r²SCAN gives La4CrOS6 (Cm) a band gap pressure coefficient of -13.5 meV/GPa, a calculated V(dE_g/dV) of 1.02 eV, a calculated hydrostatic deformation potential of the lowest direct gap (dE/d ln V) of 0.41 eV, a d ln μ/d ln V of the magnetic moment μ of 0.18 and a modulus of hydrostatic compression of 75.0 GPa.
r2SCAN+U gives K₂Co₃V₂O₈(OH)₂ (C2/m) an average on-site harmonic force constant for potassium of 50 N/m, an average on-site harmonic force constant for cobalt of 171 N/m, an average on-site harmonic force constant for vanadium of 766 N/m, an average on-site harmonic force constant for oxygen of 256 N/m and an average on-site harmonic force constant for hydrogen of 266 N/m.
r2SCAN with HSE06 band edges predicts that a Hᵢ center in AgCuAl₂Se₄ (I4̄2m) (at the defect's most favorable μ limit) has a formation energy for EF in the middle of the band gap of 1.83 eV.
a learned potential predicts that glassy SiScTaAlON (13.8 at.% Si, 9.8 at.% Sc, 9.8 at.% Ta, 2.9 at.% Al, 49.1 at.% O and 14.7 at.% N) has a density ρ of 4.602 g/cm³, a number density of 75.546 atoms/nm³ and an average coordination number of the cations of 4.895.
HSE06 + spin-orbit coupling predicts that electrons in Sr2AlSiP (P21/m) has a Seebeck coefficient at 600 K and a carrier concentration of 1e+18 cm⁻³ of -622 μV K⁻¹, a Seebeck coefficient at 600 K and a carrier concentration of 1e+19 cm⁻³ of -433 μV K⁻¹, a Seebeck coefficient at 600 K and a carrier concentration of 1e+20 cm⁻³ of -239 μV K⁻¹ and a Seebeck coefficient at 600 K and a carrier concentration of 1e+21 cm⁻³ of -76 μV K⁻¹.
r2SCAN+rVV10 gives Pm-3m MgAg(100) on Pm-3n Mo3Ga(100) a work per unit area to separate the interface into two free surfaces of 2.72 J m⁻², a shortest nearest-neighbor distance across the interface of 2.54 Å and a CPD of -0.486 eV.
r2SCAN + spin-orbit coupling predicts that Zn2Sn2AsP3 (C2) (remark: The undoped crystal's own electrons and holes change the coefficient by 10 μV/K or more up to 10¹⁸ per cm³ at 900 K, and the second set's often at heavier doping and lower temperature too. Those values hang on the gap, and on giving electrons and holes the same relaxation time. r2SCAN usually makes a gap too narrow. HSE06 gives these bands a gap of 1.37 eV) has a Seebeck coefficient S of the undoped material at 600 K of -504 μV K⁻¹ and a Seebeck coefficient S of the undoped material at 900 K of -292 μV K⁻¹.
r2SCAN+rVV10 predicts that Ba3PbBi6Se13 (P21/m) has a ⟨q_Bader⟩(Ba) of 1.46 e, a ⟨q_Bader⟩(Pb) of 0.98 e, a ⟨q_Bader⟩(Bi) of 1.13 e and a ⟨q_Bader⟩(Se) of -0.93 e.
HSE06 predicts that Na₃LiNp₂O₆ (P1̄) has a calculated min. direct gap of 3.29 eV.
HSE06 predicts that the (10-1) surface of GdP5 (P21/m) (ending in P over GdP2, from the bulk band edges) has a surface ionization potential (IP) of 5.13 eV.
r²SCAN gives LaZnIn4 (P21/m) an unscreened intraband plasma energy of 4.90 eV, a smallest principal Drude plasma energy ħω_p of 4.79 eV, a lowest bulk plasmon energy of 11.55 eV, a −ε1/ε2 at 633 nm of 0.48, a percentage of solar radiation absorbed by an opaque slab of 28 % and a luminous transmittance T_lum for a 10 nm thin film of 17 %.
r²SCAN predicts that Na4Tl3AgO8 (C2/m) has a main component Vzz of the EFG tensor at Ag of -13.4 ×10²¹ V/m² and an EFG asymmetry parameter η at the Ag site of 0.12.
r²SCAN predicts that shandite-type Rh₃Pb₂S₂ has a hyperbolic bandwidth of 0.00 eV and a mean imaginary dielectric constant ε₂ due to interband transitions at wavelengths of 800 to 2500 nm of 28.
SG4 predicts that a (112̄0) slab of ruthenium metal (Ru) (R3̄m) (4.0 Å thick) (remark: doubtful: it includes the strain energy of another functional's geometry) has an E_surf of 3.62 J m⁻².
HSE12 predicts that PdAuSn6 (R-3) has a calculated bandgap of 0.00 eV.
r²SCAN gives TlCO₃ (R3̄) an electron effective mass for density of states calculations of 0.85 m0, an effective density of states in the conduction band at 300 K of 2e+19 cm⁻³, a gap to the next-higher conduction band of 3.21 eV, a hole effective mass mh* of 3.0 m0, a m*_DOS,h of 8.4 m0 and an effective density of states for holes at T = 300 K of 6.1e+20 cm⁻³.